DFT results

K₄Na₂Si₆O₁₅ in C2/c, V_Na
functional: DD-RSH-CAM
transition level ε(+/0) measured from the VBM: 2.10 eV
transition level ε(+/0) measured down from the CBM: 6.93 eV
transition level ε(0/-) measured from the VBM: 2.67 eV
transition level ε(0/-) measured down from the CBM: 6.36 eV

w-aluminum nitride, nearest-neighbor Si_Al–O_N pair
functional: HSE06
remark: at or just beyond a band edge in HSE06
transition level ε(-/2-) measured from the VBM: 5.69 eV
transition level ε(-/2-) measured down from the CBM: -0.10 eV

wurtzite InN in P63mc, In vacancy
functional: r²SCAN with HSE06 band edges
transition level ε(2+/+) measured from the VBM: 0.58 eV
transition level ε(2+/+) measured down from the CBM: 0.09 eV
transition level ε(+/0) measured from the VBM: 0.67 eV
transition level ε(+/0) measured down from the CBM: 0.00 eV

LiSr₂(CN₂)Br₃ in Fd3̄m, Na_Sr
functional: DD-RSH-CAM
remark: further charges may be stable
transition level ε(0/-) measured from the VBM: 1.69 eV
transition level ε(0/-) measured down from the CBM: 5.02 eV